Within DFT (PBEsol), the rubidium copper germanide RbCuGe2 [P42/mmc, #131] (remark: doubtful: two programs disagree under PBEsol) is found to have a unit cell volume (Z = 2) of 320.1 Å³.
the potassium tungsten sulfide K2WS4 [Pnma, #62] was studied in r2SCAN+rVV10, where its unit cell volume equals 772.0 Å³ and its number of atoms in the cell equals 28.
Within HSE12s, barium triselenide (BaSe3) [Cmcm, #63] is found to have a unit cell volume of 549.9 Å³ and a number of atoms in the cell of 16.
Within DFT (PBEsol), scheelite LuNbO4 [I41/a] is found to have a unit cell volume of 281.7 Å³, a number of formula units Z of 4 and a volume per atom of 11.74 Å³.
Pb2GeTe2Se [C2/c, #15] was studied in DFT (PBEsol), where its unit cell volume equals 696.7 Å³ and its number of formula units Z equals 4.
the beryllium titanium nitride BeTiN2 [P3m1, #156] was studied in r2SCANh, where its unit cell volume (Z = 1) equals 35.12 Å³.
LiAl7O2N6 [P2/m, #10] was studied in DFT (r2SCAN), where its unit cell volume equals 334.7 Å³ and its number of formula units Z equals 2.
HfZrN2 [P4/mmm] was studied in DFT (PBEsol), where its unit cell volume equals 46.53 Å³ and its number of atoms in the cell equals 4.
Within PET-OMat-S (machine-learned potential), the lead bismuth tantalum oxide Pb2BiTaO6 [Amm2, #38] is found to have a unit cell volume (20 atoms) of 358.2 Å³.
the tantalum lead selenide Ta2PbSe [P4/nmm, #129] was studied in DFT (r2SCAN), where its unit cell volume (8 atoms) equals 182.6 Å³.
Mg3NF3 [Pm-3m, #221] was studied in DFT (PBEsol), where its unit cell volume (Z = 1) equals 74.64 Å³ and its volume per atom equals 10.66 Å³.
the cesium rubidium cadmium bromide CsRbCd2Br6 [R32, #155] was studied in r2SCAN+rVV10, where its unit cell volume (hexagonal axes) equals 978.6 Å³ and its number of formula units Z equals 3.
Within PET-OMat-S (machine-learned potential), Al3Ga3S6Te2Se [Cm] is found to have a unit cell volume (Z = 2) of 750.9 Å³.
the Mg-Al compound MgAl3 [P63/mmc, #194] was studied in DFT (r2SCAN), where its unit cell volume (Z = 2) equals 137.8 Å³.
I8Br3Cl [P1, #1] was studied in HSE06+D3(BJ), where its unit cell volume equals 453.9 Å³, its number of atoms in the cell equals 12 and its volume per atom equals 37.82 Å³.
Within r2SCAN+U, the uranium tungsten oxide UWO6 [P1, #1] is found to have a unit cell volume (Z = 4) of 483.8 Å³.
Within DFT (PBEsol), titanium mononitride (TiN) [P-62m, #189] is found to have a unit cell volume of 61.77 Å³ and a number of atoms in the cell of 6.
Ba16GdSc15O40 [Pm] was studied in DFT (r2SCAN), where its unit cell volume (Z = 1) equals 1138 Å³.
the Y-Ag compound YAg2 [I4/mmm, #139] was studied in DFT (PBE), where its unit cell volume equals 130.3 Å³, its number of formula units Z equals 2 and its volume per atom equals 21.72 Å³.
Within DFT (PBE), the barium europium oxide BaEuO2 [P4/mmm, #123] is found to have a unit cell volume (4 atoms) of 76.50 Å³.
MgZn2As2 [P-3m1] was studied in DFT (r2SCAN), where its unit cell volume (Z = 1) equals 95.00 Å³.
Within WC, the Fe-Sn compound Fe3Sn [P63/mmc, #194] is found to have a unit cell volume (Z = 2) of 106.5 Å³.
AuPS2 [Pm] was studied in PET-OMat-S+D3(BJ) (machine-learned potential), where its unit cell volume equals 85.26 Å³ and its number of formula units Z equals 1.
Within DFT-LDA, In5NP2As2 [R3m, #160] is found to have a unit cell volume (hexagonal axes) of 717.0 Å³ and a number of formula units Z of 3.